formula, symmetry, functional, result
SnSi5, P3m1, PET-MAD-S 1.6 (machine-learned potential), unit cell volume (6 atoms) 134.2 Å³
InSe, Pnnm, HSE06, cell volume 225.8 Å³; number of formula units Z 4
Sc5ZrAg4, P4/mmm, PET-MAD-S 1.6 (machine-learned potential), unit cell volume (10 atoms) 208.3 Å³
KTl2Br3, Immm, vdW-DF3-opt1, cell volume V (Z = 2) 420.3 Å³; volume per atom 35.03 Å³
Ti3Rh3Pt3CuPd2, P-1, HISS+SOC, cell volume V (12 atoms) 168.7 Å³
fluorite-type LaH2, -, vdW-DF2, unit cell volume 192.5 Å³; number of formula units Z 4; volume per atom 16.04 Å³
RhCo, R-3m, PBE, unit cell volume (hexagonal axes) 76.89 Å³; number of formula units Z 3; volume per atom 12.82 Å³
BaGeCl6, P6_3/m, r2SCAN+rVV10, cell volume (16 atoms) 434.2 Å³
ordered NbWS0.5Se3.5, P3m1, GFN1-xTB (tight binding), conventional cell volume (12 atoms) 216.0 Å³
Mn3Ni8Al5, Pm-3m, r²SCAN, unit-cell volume (Z = 1) 190.7 Å³; volume per atom 11.92 Å³
Ni6SnAs, P4/mmm, PET-OMat-S (machine-learned potential), unit cell volume 97.54 Å³; number of atoms in the cell 8
TaV3Co4Ge4, P-1, MACE-MPA-0 (machine-learned potential), cell volume V (Z = 2) 318.5 Å³
CuBiAsCl, R3m, MACE-MPA-0+D3(BJ) (machine-learned potential), "cell volume (hexagonal axes, 12 atoms) 321.3 Å³; volume per atom 26.77 Å³"
Na2SnO2, P2_12_12_1, PBEsol, unit cell volume 327.0 Å³; number of atoms in the cell 20
SnC, P6_3mc, PBEsol, volume of the unit cell (8 atoms) 127.4 Å³
trigonal Te, -, PBE+D3(BJ), unit cell volume 96.22 Å³; number of atoms in the cell 3
ZrSn3Te7Se, Pm, rVV10, volume of the unit cell (Z = 1) 391.4 Å³; volume per atom 32.61 Å³
ordered Si0.5Sn0.5, Pm, PBE, unit-cell volume 222.5 Å³; number of atoms in the cell 8
ordered HgSe0.5S0.25Te0.25, Pm, HSE06, unit cell volume (8 atoms) 239.9 Å³; volume per atom 29.99 Å³
La2PdNiSb2, P-6m2, PET-OMat-S (machine-learned potential), unit cell volume (Z = 1) 148.7 Å³; volume per atom 24.79 Å³
Mn3Si4, I4/mmm, r²SCAN, unit cell volume (14 atoms) 151.3 Å³; volume per atom 10.81 Å³
plumboselite (Pb3O2(SeO3)), Cmc21, r2SCAN+rVV10, conventional cell volume 641.2 Å³; number of atoms in the cell 36
MgIn2, P-62m, LDA, conventional cell volume 137.6 Å³; number of atoms in the cell 6
MgCd2ZnTe4, Cm, MACE-MPA-0+D3(BJ) (machine-learned potential), volume of the conventional unit cell 526.8 Å³; number of formula units Z 2; volume per atom 32.93 Å³
In5BN6, P3m1, PBE, unit cell volume 174.4 Å³; number of formula units Z 1
Sn2GeS3, P-3m1, AM05, volume of the unit cell 135.6 Å³; number of atoms in the cell 6; volume per atom 22.60 Å³
V2Co3Al, P4/mmm, HSE06, cell volume (6 atoms) 72.49 Å³
TaAu, P4/nmm, PBEsol, unit cell volume (Z = 2) 68.72 Å³
SrNi2PH, Cmcm, r²SCAN, conventional cell volume (Z = 4) 265.6 Å³
BaIrGa6, P4/mmm, r²SCAN, unit-cell volume (Z = 1) 159.8 Å³
RbMo2O2F9, P2/c, r2SCAN+rVV10, volume of the conventional unit cell (28 atoms) 401.8 Å³; volume per atom 14.35 Å³
InAl3Sb3As, P3m1, CAM-B3LYP, volume of the unit cell 230.4 Å³; number of formula units Z 1